DFT results

According to vdW-DF2, K2Na2PdPtAs4 (space group C2/m) has a unit cell volume (Z = 2) of 537.4 Å³. According to r²SCAN+U, Eu2Co3O8 (space group C2/m) has a conventional cell volume of 296.7 Å³ and a number of formula units Z of 2.